First-principles data

According to r2SCAN+DMFT at 600 K with a fixed double counting, paramagnetic, intermetallic Mn5Ga3 (Cmmm, orthorhombic) has an Eg (DMFT, paramagnetic) of 0.0 eV, a largest unscreened (instantaneous) local moment along one axis within DMFT of 3.30 Bohr magnetons and a max. long-lived local moment mz (DMFT, PM phase) of 2.97 Bohr magnetons. At the r2SCAN+DMFT at 600 K with a fixed double counting, paramagnetic level, Y4Co3Cu (Pmm2) shows an Eg (DMFT, paramagnetic) of 0.0 eV, a mass enhancement m*/m from DFT+DMFT of 1.24, a coefficient of the T-linear electronic heat capacity per formula unit in DMFT of 29.6 mJ/(mol K²), a largest unscreened (instantaneous) local moment along one axis within DMFT of 1.42 Bohr magnetons and a max. long-lived local moment mz (DMFT, PM phase) of 0.25 Bohr magnetons. At the r2SCAN+DMFT at 600 K with a fixed double counting, paramagnetic level, intermetallic CaNi3Zn2 (Cmmm, orthorhombic) (double counting: fixed, bands: r2scan, kelvin: 600) shows an Eg (DMFT, paramagnetic) of 0.0 eV, a mass enhancement m*/m from DFT+DMFT of 1.27, a coefficient of the T-linear electronic heat capacity per formula unit in DMFT of 6.5 mJ/(mol K²), a max. long-lived local moment mz (DMFT, PM phase) of 0.05 Bohr magnetons and a largest unscreened (instantaneous) local moment along one axis within DMFT of 0.92 Bohr magnetons. According to PBEsol+DMFT at 600 K with a fixed double counting, paramagnetic, intermetallic ThCo2Ni3 (Cmmm, orthorhombic) has an Eg (DMFT, paramagnetic) of 0.0 eV, a mass enhancement m*/m from DFT+DMFT of 1.80, a coefficient of the T-linear electronic heat capacity per formula unit in DMFT of 42.8 mJ/(mol K²), a largest unscreened (instantaneous) local moment along one axis within DMFT of 1.55 Bohr magnetons and a max. long-lived local moment mz (DMFT, PM phase) of 0.64 Bohr magnetons. At the PBEsol+DMFT at 600 K with J = 1.1 eV and a fixed double counting, paramagnetic level, the manganese oxide MnO3 (Pm-3m, cubic) (j: 1.1, double counting: fixed, bands: pbesol, kelvin: 600) shows an Eg (DMFT, paramagnetic) of 0.0 eV, a mass enhancement m*/m from DFT+DMFT of 1.48, a coefficient of the T-linear electronic heat capacity per formula unit in DMFT of 14.8 mJ/(mol K²), a max. long-lived local moment mz (DMFT, PM phase) of 0.89 Bohr magnetons and a largest unscreened (instantaneous) local moment along one axis within DMFT of 2.20 Bohr magnetons. According to r2SCAN+DMFT at 600 K with a fixed double counting, paramagnetic, Fe7Pt (Im-3m) has an Eg (DMFT, paramagnetic) of 0.0 eV, a largest unscreened (instantaneous) local moment along one axis within DMFT of 2.54 Bohr magnetons and a max. long-lived local moment mz (DMFT, PM phase) of 2.18 Bohr magnetons. According to PBEsol+DMFT at 600 K with U = 5.9 eV, paramagnetic, the lutetium nickel oxide LuNiO2 (C2/m, monoclinic) (u: 5.9, double counting: following, bands: pbesol, kelvin: 600) has an Eg (DMFT, paramagnetic) of 1.2 eV, a max. long-lived local moment mz (DMFT, PM phase) of 1.03 Bohr magnetons and a largest unscreened (instantaneous) local moment along one axis within DMFT of 1.19 Bohr magnetons. According to PBEsol+DMFT at 600 K with a fixed double counting, paramagnetic, the hafnium chromium arsenide HfCrAs (P-62m, hexagonal) (double counting: fixed, bands: pbesol, kelvin: 600) has an Eg (DMFT, paramagnetic) of 0.0 eV, a mass enhancement m*/m from DFT+DMFT of 2.86, a coefficient of the T-linear electronic heat capacity per formula unit in DMFT of 21.0 mJ/(mol K²), a DMFT persistent local moment of 1.67 Bohr magnetons and a DMFT local moment μ_loc (instantaneous) of 2.58 Bohr magnetons. According to PBEsol+DMFT at 600 K with a fixed double counting, paramagnetic, the lutetium cobalt germanide Lu4CoGe8 (Pmm2, orthorhombic) has an Eg (DMFT, paramagnetic) of 0.0 eV, a mass enhancement m*/m from DFT+DMFT of 1.08, a coefficient of the T-linear electronic heat capacity per formula unit in DMFT of 13.4 mJ/(mol K²), a DMFT local moment μ_loc (instantaneous) of 1.36 Bohr magnetons and a DMFT persistent local moment of 0.13 Bohr magnetons. At the PBEsol+DMFT at 600 K with a fixed double counting, paramagnetic level, intermetallic Nb2Mn3Be (R-3m, rhombohedral) (double counting: fixed, bands: pbesol, kelvin: 600) shows an Eg (DMFT, paramagnetic) of 0.0 eV, a mass enhancement m*/m from DFT+DMFT of 1.49, a coefficient of the T-linear electronic heat capacity per formula unit in DMFT of 25.0 mJ/(mol K²), a max. long-lived local moment mz (DMFT, PM phase) of 0.57 Bohr magnetons and a largest unscreened (instantaneous) local moment along one axis within DMFT of 2.04 Bohr magnetons. According to PBEsol+DMFT at 600 K with a fixed double counting, paramagnetic, intermetallic Y3CoAl3 (Cmcm, orthorhombic) (double counting: fixed, bands: pbesol, kelvin: 600) has an Eg (DMFT, paramagnetic) of 0.0 eV, a mass enhancement m*/m from DFT+DMFT of 1.15, a coefficient of the T-linear electronic heat capacity per formula unit in DMFT of 16.8 mJ/(mol K²), a DMFT persistent local moment of 0.30 Bohr magnetons and a DMFT local moment μ_loc (instantaneous) of 1.474 Bohr magnetons. At the PBEsol+DMFT at 600 K with a fixed double counting, paramagnetic level, the niobium cobalt boride Nb2CoB2 (P4/mbm, tetragonal) shows an Eg (DMFT, paramagnetic) of 0.0 eV, a mass enhancement m*/m from DFT+DMFT of 2.74, a coefficient of the T-linear electronic heat capacity per formula unit in DMFT of 59.7 mJ/(mol K²), a largest unscreened (instantaneous) local moment along one axis within DMFT of 1.70 Bohr magnetons and a max. long-lived local moment mz (DMFT, PM phase) of 1.08 Bohr magnetons. At the PBEsol+DMFT at 600 K with a fixed double counting, paramagnetic level, FeAl2Ge (P42/mnm) (double counting: fixed, kelvin: 600) shows an Eg (DMFT, paramagnetic) of 0.0 eV, a mass enhancement m*/m from DFT+DMFT of 1.30, a coefficient of the T-linear electronic heat capacity per formula unit in DMFT of 8.4 mJ/(mol K²), a max. long-lived local moment mz (DMFT, PM phase) of 0.30 Bohr magnetons and a largest unscreened (instantaneous) local moment along one axis within DMFT of 1.63 Bohr magnetons. At the PBEsol+DMFT at 600 K with a fixed double counting, paramagnetic level, WFe2 Laves phase shows an Eg (DMFT, paramagnetic) of 0.0 eV, a mass enhancement m*/m from DFT+DMFT of 1.79, a coefficient of the T-linear electronic heat capacity per formula unit in DMFT of 25.3 mJ/(mol K²), a largest unscreened (instantaneous) local moment along one axis within DMFT of 1.98 Bohr magnetons and a max. long-lived local moment mz (DMFT, PM phase) of 0.79 Bohr magnetons. At the PBEsol+DMFT at 600 K with a fixed double counting, paramagnetic level, the nickel palladium sulfide Ni8PdS8 (Fm-3m, cubic) shows an Eg (DMFT, paramagnetic) of 0.0 eV, a mass enhancement m*/m from DFT+DMFT of 1.30, a coefficient of the T-linear electronic heat capacity per formula unit in DMFT of 51.6 mJ/(mol K²), a largest unscreened (instantaneous) local moment along one axis within DMFT of 1.08 Bohr magnetons and a max. long-lived local moment mz (DMFT, PM phase) of 0.10 Bohr magnetons. According to r2SCAN+DMFT at 600 K with a fixed double counting, paramagnetic, orthorhombic MnFeP (Pnma) (double counting: fixed, kelvin: 600) has an Eg (DMFT, paramagnetic) of 0.0 eV and a largest unscreened (instantaneous) local moment along one axis within DMFT of 2.94 Bohr magnetons.